DFT results

With r2SCAN, we obtain for Mg2NiSn (P63/mmc) an electric field gradient (EFG) Vzz at magnesium nuclei of -0.40 ×10²¹ V/m², an electric field gradient asymmetry η at the magnesium nucleus of 0.00, a Mg quadrupolar coupling magnitude of 1.91 MHz, a highest Mg NQR frequency of 0.572 MHz, an electric field gradient (EFG) Vzz at nickel nuclei of 2.13 ×10²¹ V/m² and an electric field gradient asymmetry η at the nickel nucleus of 0.00.